Computed values

## K3(B12H12)I in R-3m
r2SCAN results
single-crystal elastic constant C11: 27.9 GPa
single-crystal elastic constant C12: 11.7 GPa
single-crystal elastic constant C13: 10.8 GPa
single-crystal elastic constant C33: 24.9 GPa
single-crystal elastic constant C44: 13.8 GPa
single-crystal elastic constant C14: 3.0 GPa

## TiSi3C4 in Amm2, +0.75% uniaxial strain along [010]
PBEsol results
cell volume per atom: 11 Å^3/atom

## BaPtSb in P-6m2
r2SCAN results
magnetic moment per atom: 0.0 Bohr magnetons per atom

## NpSnBr6 in P-31c
r2SCAN+U results
saturation magnetisation μ_0M_s: 0.12 T

## calcium monoselenide in R3m
r2SCAN+rVV10 results
valence-band hole effective mass within the ab plane: 1.8 m₀
mh* (∥ c): 0.25 m₀

## Hf4CS5 in C2/m
r2SCAN results
worst-axis resistivity scaling figure of merit ρ0 × λ: 58.4 ×10⁻¹⁶ Ω m²

## CsRb3N6I2 in P4
r2SCAN results
formation enthalpy: -0.7 eV/atom

## CrHfTaO6 in P4_2nm, at 600 kelvin
r2SCAN+U results
a-axis lattice thermal conductivity: 5.2 W m⁻¹ K⁻¹
lattice thermal conductivity κl in the b direction: 5.2 W m⁻¹ K⁻¹
κL,c: 5.6 W m⁻¹ K⁻¹

## Ca2MgIn3 in Fmmm
r2SCAN results
⟨V_Bader⟩(Ca): 15.8 Å3
⟨V_Bader⟩(Mg): 11.0 Å3
⟨V_Bader⟩(In): 39.5 Å3

## Pd3Ir3GeSi2 in P-6
HSE06 results
remark: doubtful: it includes the strain energy of another functional's geometry
formation enthalpy: -0.6 eV/atom

## YAlO2S in P4mm
r2SCAN results
lattice vibrational free energy at 50 K: 66 meV atom⁻¹
lattice vibrational free energy at 100 K: 65 meV atom⁻¹
lattice vibrational free energy at 200 K: 58 meV atom⁻¹
lattice vibrational free energy at 298 K: 43 meV atom⁻¹
lattice vibrational free energy at 600 K: -39 meV atom⁻¹
lattice vibrational free energy at 1000 K: -203 meV atom⁻¹

## MnPt6Cu in Fm-3m
r2SCAN results
modulus of elasticity in shear: 82.7 GPa
E: 222 GPa
ν: 0.34
D_calc: 18.2 g/cm3
incompressibility K: 233 GPa
universal anisotropy index A^U: 0.35

## YTeF in Pnma, lattice parameters set to YSeF values
HSE06 results
calculated band gap Eg: 2.0 eV

## ilmenite-type ZnTiO3 in R-3
GW (G₀W₀@r2SCAN) results
calculated band gap Eg: 5.1 eV
expt.: band gap 3.1 eV

## LaIrPtGa5 in Imm2
r2SCAN results
reflectance at 450 nm: 51 %
reflectance at 550 nm: 55 %
reflectance at 633 nm: 57 %
reflectance at 650 nm: 57 %

## Fe8Sn2B3 in Pmmn
r2SCAN results
DOS at the Fermi level: 0.50 per eV per atom